Calculated properties

formula & space group & functional & result \\
\hline
Ca2PdAgP2 & P-6m2 & vdW-DF-cx & conventional cell volume 120.1 Å³; number of atoms in the cell 6; volume per atom 20.02 Å³ \\
Li2VAlO4 & Pmmn & DFT (PBEsol) & volume of the conventional unit cell 154.9 Å³; number of atoms in the cell 16 \\
orthorhombic InS & Pnnm & DFT (PBEsol) & conventional cell volume 184.5 Å³; number of formula units Z 4 \\
Zr3InC & Cmcm & r2SCAN meta-GGA & unit cell volume (20 atoms) 383.2 Å³; volume per atom 19.16 Å³ \\
C8H5BrO4 & P-1 & r²SCAN+rVV10 & unit cell volume 380.2 Å³; number of formula units Z 2 \\
Rb2LiAsF6 & Fm-3m & PET-MAD-S 1.6 (machine-learned potential) & cell volume V 583.2 Å³; number of atoms in the cell 40 \\
K2Cd2OSe2 & C2/m & DFT (PBEsol) & unit cell volume 347.2 Å³; number of formula units Z 2 \\
YPt2In & P21/m & DFT (PBEsol) & cell volume V (Z = 2) 157.3 Å³; volume per atom 19.66 Å³ \\
Nb2CoAl8 & P4/mmm & r2SCAN meta-GGA & volume of the conventional unit cell 169.0 Å³; number of formula units Z 1 \\
BaSrC3 & P-1 & r²SCAN+rVV10 & unit cell volume 187.0 Å³; number of atoms in the cell 10 \\
CdSb2F8 & C2/m & optB86b-vdW & volume of the conventional unit cell (22 atoms) 346.7 Å³; volume per atom 15.76 Å³ \\
Rb8Mo3O12(AsO4) & P-1 & r²SCAN+U & volume of the unit cell (56 atoms) 1136 Å³ \\
Sr8MgGa2 & C2/m & r2SCAN meta-GGA & unit cell volume 941.2 Å³; number of formula units Z 2 \\
MgSnO2 & Imma & r²SCAN+D3(BJ)-ATM & unit-cell volume (16 atoms) 262.4 Å³ \\
V4O5F7 & P1 & r²SCAN+U & cell volume V (Z = 1) 198.7 Å³ \\
InLiO & P4/mmm & WC & unit cell volume 40.11 Å³; number of formula units Z 1 \\